Simulation summary

* Ba4CuPd in P2/m: r2SCAN+rVV10 density of states at the Fermi energy 0.76 per eV per atom
* MnNi9Sc2 in P4/mmm: r²SCAN density of states at the Fermi energy 0.58 per eV per atom
* Pd5Pt2Zr in Pbam: r²SCAN density of states at the Fermi energy 0.70 per eV per atom
* Ru2YZr in Fm-3m: r²SCAN density of states at the Fermi energy 0.40 per eV per atom
* Al5LaZn2 in Immm: r²SCAN density of states at the Fermi energy 0.48 per eV per atom
* SrAu2Al4 in Pnma: r²SCAN density of states at the Fermi energy 0.28 per eV per atom
* HfTi5Mn4 in P4/mmm: r²SCAN density of states at the Fermi energy 1.04 per eV per atom
* IrPd3Sb4Sr2 in P-4m2: r²SCAN density of states at the Fermi energy 0.53 per eV per atom